Calculated properties

Formula	Functional	Average on-site IFC (Mg) [N/m]	Average on-site IFC (Se) [N/m]
zincblende magnesium selenide	r2SCAN+rVV10	100	113